Calculated properties

Calculations on AgHgUBr6 (P-31c) with r2SCAN+rVV10 yield a distance to the convex hull of 98 meV/atom, an E_coh of 3.09 eV atom⁻¹, a volumetric mass density of 6.14 g cm⁻³ and a ΔHf (incl. SOC) of -0.984 eV atom⁻¹.
With DFT (r2SCAN), we obtain for K3LiPd2O6 (C2/m) a distance to the convex hull of 6 meV/atom, an E_coh of 3.65 eV atom⁻¹ and a volumetric mass density of 4.81 g cm⁻³.